We ran DFT-r2SCAN on Eu₃Ga₈ in Immm, #71 and found that its G-modulus is 36.3 GPa, its elastic modulus is 89.5 GPa, its Poisson's ratio ν is 0.23, its density ρ is 6.98 g/cc, its bulk modulus is 53.3 GPa and its universal anisotropy index A^U is 0.50. We ran r²SCAN+rVV10 on BaSnSeS in P63mc and found that its normalized first moment of the occupied Se 4p projected density of states about the VBM is -3.13 eV, its S 3p PDOS per atom integrated over occupied states is 5.1 and its normalized first moment of the occupied S 3p projected density of states about the VBM is -3.22 eV. When Ba₆Nb₁₀O₅₁Si₈Ti₂ in P1, #1 is calculated with DFT-HSE06, the calculated energy band gap is 4.32 eV. When BaCaCuF6 in Imma is calculated with DFT-HSE06, the calculated minimum direct band gap is 4.78 eV. We ran DFT-HSE06 on a random solid solution of MgₓZn₁₋ₓSe (x = 0.5) in P6₃mc, #186 and found that its calculated energy band gap is 3.01 eV. When SrCoIO6 in P312 is calculated with DFT-r2SCAN, the m* of holes parallel to the (001) plane is 16 m0 and the hole eff. mass (c direction) is 11 m0. We ran DFT-PBEsol on AgCu₂Ir₃Sc₆ in Immm, #71 and found that its DOS within ~0.4 eV of E_F is 0.604 states/eV per atom, its G_H is 45.03 GPa, its Hill-averaged Young's modulus is 121.7 GPa, its maximum zone-centre vibrational frequency of the computational cell is 284.1 cm^-1, its alloy formation enthalpy from the Fm3̄m parent compounds Sc₂IrCu and Sc₂IrAg is 1.244 meV atom⁻¹ and its Hill-averaged Poisson ratio is 0.352. We ran DFT-r2SCAN on BPt₂ in P2₁/c, #14 and found that its orbital-resolved DOS at E_F for Pt 5d (eV⁻¹ per Pt atom) is 0.24 and its orbital-resolved DOS at E_F for B 2p (eV⁻¹ per B atom) is 0.16.